Computed values

feldspar-type Ga2SrSi2O8 / r2SCAN / unit cell volume: 1462 Å³ / number of atoms in the cell: 104 / volume per atom: 14.06 Å³
Sn5ZnIr4TaSc4Li5 [I-4] / r2SCANh / unit cell volume (Z = 2): 662.8 Å³ / volume per atom: 16.57 Å³
AuPt2B [R-3m] / r2SCAN / unit cell volume (hexagonal axes): 174.0 Å³ / number of atoms in the cell: 12
Fe2AlO4 spinel [Fd-3m] / r2SCAN+U / unit cell volume: 570.6 Å³ / number of atoms in the cell: 56
half-Heusler NiYSb / r2SCAN / unit cell volume (12 atoms): 253.7 Å³
V6AlSn [Pm-3] / r2SCAN / unit cell volume (8 atoms): 114.9 Å³
Mg2CaSb2 [P-3m1] / LDA / unit cell volume (5 atoms): 134.9 Å³
Bi3Ca2SrCs3 [Pmmn] / r2SCAN+rVV10 / unit cell volume: 828.0 Å³ / number of atoms in the cell: 18